Simulation summary

wurtzite ZnO in #186, oxygen divacancy (V_O–V_O) by r2SCAN (remark: v_O–v_O(+4) may not be converged) => transition level (+4/+2) above Ev -0.18 eV
ScSeCl in P42/mmc by HSE06 => calculated Eg^dir 2.13 eV, calculated fundamental gap including spin–orbit effects 2.03 eV